DFT results

Formula, Symmetry, Method, Result
Gd₄Ni₂Si₂Bi, Pnma, r2SCAN, volume of the unit cell 804.6 Å³; number of formula units Z 4; volume per atom 22.35 Å³
In6AlP2As5, Cm, PBE, cell volume (Z = 2) 788.1 Å³; volume per atom 28.15 Å³
Ru₃Sn₇, Im3̄m, optB86b-vdW, cell volume V 832.8 Å³; number of atoms in the cell 40
(H₃PO)(PI₃), P1, r2SCAN+D4, volume of the conventional unit cell (Z = 1) 213.4 Å³; volume per atom 23.71 Å³
TiSi₃Ru₄, Im3̄m, PET-OMAD-S (machine-learned potential), unit cell volume (16 atoms) 202.1 Å³
LiYTe₂, R3̄m, LDA, unit cell volume (hexagonal axes) 321.8 Å³; number of atoms in the cell 12
Pd₂NiAl, I4/mmm, r2SCAN, unit-cell volume 107.0 Å³; number of formula units Z 2
ZnRhF₆, P3̄1c, r2SCAN, volume of the conventional unit cell 192.5 Å³; number of formula units Z 2
IrB, P6̄m2, HSE06, volume of the conventional unit cell 21.20 Å³; number of atoms in the cell 2; volume per atom 10.60 Å³
Ba₂ZrPbO₆, P4/mmm, PBEsol, unit cell volume (Z = 1) 151.0 Å³
Rb₂LiVO₄, I4̄, r2SCAN, unit-cell volume 260.6 Å³; number of formula units Z 2
IrSi₃, P6₃mc, BEEF-vdW, unit cell volume 126.9 Å³; number of formula units Z 2